First-principles data

Cd2SnAs4 (space group Pnma, no. 62) by r²SCAN+rVV10 => √⟨u²⟩ per Cartesian component for Cd at 298 K 0.135 Å, √⟨u²⟩ per Cartesian component for Sn at 298 K 0.108 Å, √⟨u²⟩ per Cartesian component for As at 298 K 0.111 Å
NiFeSe4 (space group P2_1/c, no. 14) by r²SCAN => √⟨u²⟩ per Cartesian component for Ni at 298 K 0.077 Å, √⟨u²⟩ per Cartesian component for Fe at 298 K 0.062 Å, √⟨u²⟩ per Cartesian component for Se at 298 K 0.066 Å
NaGeSbO5 (space group C2/c, no. 15) by r²SCAN => √⟨u²⟩ per Cartesian component for Na at 298 K 0.144 Å, √⟨u²⟩ per Cartesian component for Ge at 298 K 0.063 Å, √⟨u²⟩ per Cartesian component for Sb at 298 K 0.058 Å, √⟨u²⟩ per Cartesian component for O at 298 K 0.087 Å
K3Cu3P2 (space group R-3m) by r²SCAN => √⟨u²⟩ per Cartesian component for K at 298 K 0.160 Å, √⟨u²⟩ per Cartesian component for Cu at 298 K 0.138 Å, √⟨u²⟩ per Cartesian component for P at 298 K 0.128 Å
MgSeO4 (space group Cmce, no. 64) by r²SCAN => √⟨u²⟩ per Cartesian component for Mg at 298 K 0.092 Å, √⟨u²⟩ per Cartesian component for Se at 298 K 0.071 Å, √⟨u²⟩ per Cartesian component for O at 298 K 0.106 Å
Y4AgBiS8 (space group R3m, no. 160) by r²SCAN+rVV10 => √⟨u²⟩ per Cartesian component for Ag at 298 K 0.148 Å, √⟨u²⟩ per Cartesian component for Y at 298 K 0.106 Å, √⟨u²⟩ per Cartesian component for Bi at 298 K 0.110 Å, √⟨u²⟩ per Cartesian component for S at 298 K 0.110 Å
CoInTeO6 (space group P312, no. 149) by r²SCAN+U => √⟨u²⟩ per Cartesian component for Co at 298 K 0.053 Å, √⟨u²⟩ per Cartesian component for In at 298 K 0.061 Å, √⟨u²⟩ per Cartesian component for Te at 298 K 0.050 Å, √⟨u²⟩ per Cartesian component for O at 298 K 0.070 Å
Mn5Ga6 (space group C2/m, no. 12) by r²SCAN => √⟨u²⟩ per Cartesian component for Mn at 298 K 0.085 Å, √⟨u²⟩ per Cartesian component for Ga at 298 K 0.087 Å